{"formula": "LaRuSi2", "sg": "P2_1/m", "case": "silicon interstitial migration, path: the easiest that leads in all three directions", "xc": "r2SCAN on a learned potential's paths", "migration barrier in all three directions [eV]": 1.61}
{"formula": "ZnBeSe2", "sg": "I-42d", "case": "selenium interstitial migration, path: the easiest that leads in all three directions", "xc": "r2SCAN on a learned potential's paths", "migration barrier in all three directions [eV]": 0.26}